Computed values

[r2SCAN+U] hexagonal manganous oxide [P-6m2]: unit cell volume = 132.2 Å³, number of atoms in the cell = 12
[DFT-PBEsol] TiMoS5 [Pmn21] (remark: doubtful: the cell's symmetry or starting geometry may have kept it from a lower structure): unit cell volume (14 atoms) = 319.9 Å³, volume per atom = 22.85 Å³
[rigid-ion Morse (force field)] TiGeO4 [C2/m]: unit cell volume = 259.0 Å³, number of formula units Z = 4, volume per atom = 10.79 Å³
[PBE+D3(BJ)] monoclinic BiSbSe3 [C2/m]: unit cell volume = 532.2 Å³, number of formula units Z = 4, volume per atom = 26.61 Å³
[rev-vdW-DF2] monoclinic elemental nitrogen [C2/c]: unit cell volume = 169.1 Å³, number of atoms in the cell = 8, volume per atom = 21.14 Å³
[rVV10] cubic RhGd [Pm-3m]: unit cell volume = 42.26 Å³, number of atoms in the cell = 2
[DFT-r2SCAN] BaSrCu2S2F2 [P4mm]: unit cell volume (8 atoms) = 142.9 Å³
[EAM (force field)] MoSi2-type Au2Al [I4/mmm]: unit cell volume (Z = 2) = 104.2 Å³
[r2SCAN+U] monoclinic cobalt(II) metaphosphate [C2/c]: unit cell volume = 411.8 Å³, number of atoms in the cell = 36
[DFT-r2SCAN] La2Lu(BO3)3 [P21/c]: unit cell volume (60 atoms) = 712.2 Å³
[DFT-r2SCAN] trigonal BiMgTlI6 [P312]: unit cell volume (9 atoms) = 394.6 Å³, volume per atom = 43.84 Å³
[DFT-PBE] trigonal Fe8NbHf3 [P3m1]: unit cell volume (Z = 1) = 166.3 Å³
[r2SCAN+rVV10] Na3AlP2 [Ibam]: unit cell volume (24 atoms) = 525.8 Å³
[PET-MAD-S 1.6 (machine-learned potential)] trigonal RuW2Ta3 [P3m1]: unit cell volume (Z = 1) = 98.43 Å³, volume per atom = 16.41 Å³
[r2SCAN+rVV10] orthorhombic Pb2MgS3 [Immm]: unit cell volume = 279.9 Å³, number of atoms in the cell = 12, volume per atom = 23.32 Å³
[DFT-r2SCAN] Hf2FeOs [Fm-3m]: unit cell volume = 262.6 Å³, number of formula units Z = 4